Computed values

monoclinic La$_{3}$BiO$_{2}$S$_{4}$ (space group P2$_{1}$/m), temperature: 300, carriers: electrons, doping: 19 / strained cells' stresses (r2SCAN+rVV10) / longitudinal (P-wave) modulus fed into AMSET 76 GPa
ZrPtSi (space group F-43m), temperature: 300, bands: hse06, carriers: holes, doping: 19 / strained cells' stresses (r2SCAN) / longitudinal (P-wave) modulus fed into AMSET 259 GPa